{"formula": "NbHTeS", "sg": "R3m", "xc": "r2SCAN+rVV10", "theoretical monolayer energy gap [eV]": 1.98, "theoretical minimum direct band gap of the monolayer [eV]": 2.17}
{"formula": "PdSO4 (palladium sulfate)", "sg": "Cc", "xc": "r2SCAN+rVV10", "theoretical monolayer energy gap [eV]": 1.41, "theoretical minimum direct band gap of the monolayer [eV]": 1.53}
{"formula": "CH3O3PSn", "sg": "P21/c", "xc": "HSE06", "theoretical monolayer energy gap [eV]": 4.94}
{"formula": "Pb2SeBr2", "sg": "R-3m", "xc": "r2SCAN+rVV10", "theoretical monolayer energy gap [eV]": 1.95, "theoretical E_g (monolayer, with SOC) [eV]": 1.40}